Computed values

LiGaPb$_2$O$_6$ (space group P-31m) | DFT-PBEsol | calculated energy gap: 0.00 eV
NaBaSbSe$_3$ (space group P2$_1$/c) | hybrid DFT (HSE06) | calculated energy gap: 2.21 eV
Rb3K2AgBi2 (space group R-3m) | DFT-PBEsol | calculated energy gap: 0.28 eV
NaLiGeTeO$_6$ (space group R3), (0001)-plane biaxial strain: +2%, cell clamped out of plane | GW (G0W0@r2SCAN) | calculated energy gap: 5.75 eV
CuHg$_2$BS$_4$ (space group I-4) | hybrid DFT (HSE06) | calculated energy gap: 1.25 eV
A15 Nb3Pt (space group Pm-3n) | HSE12s | calculated energy gap: 0.00 eV [experiment: band gap = 0 eV (A15, a metal, no gap)]
MnZnGa$_4$O$_8$ (space group F-43m), (111) in-plane biaxial strain of +2% | hybrid DFT (HSE06) | calculated energy gap: 2.63 eV
Si$_2$O$_3$S (space group P2$_1$) | hybrid DFT (HSE06) | calculated energy gap: 6.18 eV
Na$_2$ZnSiS$_4$ (space group I-4) | DFT (r2SCAN) | calculated energy gap: 3.89 eV
HfTi$_2$C (space group Cmmm) | AM05 | calculated energy gap: 0.00 eV
Sc$_3$GaS$_2$ (space group Immm) | hybrid DFT (HSE06) | calculated energy gap: 0.00 eV
Sn$_4$C$_2$TeSe (space group P-6m2), P = 9 GPa | PBEsol+D3(BJ) (remark: doubtful: it relaxed to a cell whose proportions differ from the given one's by over 8%) | calculated energy gap: 0.00 eV
BiAuSe (space group P3m1) | r2SCAN+rVV10 | calculated energy gap: 0.00 eV
AuCu3-type YbTl$_3$ | DFT (r2SCAN) | calculated energy gap: 0.00 eV
C15 LaNi$_2$ (space group Fd-3m) | PBEsol+SOC | calculated energy gap: 0.00 eV [experiment: LaNi2 (phase not stated): band gap = 0 eV (a metal, no gap)]
Cs$_2$MnF$_4$ (space group I4/mmm) | r2SCAN+U | calculated energy gap: 4.25 eV